BaPb3F8 (Pm-3m) by r2SCAN -> volume of the conventional unit cell 214.7 Å³, number of formula units Z 1
Ru$_2$BaP$_2$ (I4/mmm, No. 139) by PBE -> unit cell volume (Z = 2) 200.8 Å³
Ti$_2$SiSn (I$\bar{4}$m2, No. 119) by PET-OMat-S (machine-learned potential) -> cell volume V 137.0 Å³, number of formula units Z 2
Cs$_2$SiSe$_4$ (C2/m, No. 12) by r2SCAN+rVV10 -> cell volume (Z = 4) 977.2 Å³
MgHf2Pt4Zn (R-3m) by r2SCAN+SOC -> volume of the conventional unit cell (hexagonal axes) 398.1 Å³, number of formula units Z 3
NiCo$_3$RuSi$_{10}$ (Imm2, No. 44) by PBEsol -> unit cell volume 390.8 Å³, number of atoms in the cell 30
W$_2$Nb$_2$CN$_2$ (P1, No. 1) by r2SCAN -> volume of the unit cell 162.3 Å³, number of atoms in the cell 14
SiGe (R$\bar{3}$m, No. 166) by GFN1-xTB (tight binding) -> cell volume V (hexagonal axes) 276.4 Å³, number of formula units Z 6